Computed values

Li3Cu3V2O8 [Pm] by r²SCAN -> ρ 4.16 g cm⁻³, atomisation energy per atom 4.98 eV atom⁻¹
antiperovskite Ti3AlC, -2.25% biaxial strain in the (001) plane by PET-OMAD-S (machine-learned potential) -> cell volume per atom 13.7 Å3/atom
Mg3ZnO4 [P4/mmm], -2.4% biaxial strain in the (001) plane by PBEsol -> cell volume per atom 9.2 Å3/atom
normal spinel magnesium gallate by r²SCAN -> ρ 5.22 g cm⁻³, decomposition energy (negative if stable) 20 meV/atom, atomisation energy per atom 5.05 eV atom⁻¹; vs measured: density = 5.298 g/cm³ (spinel, X-ray density)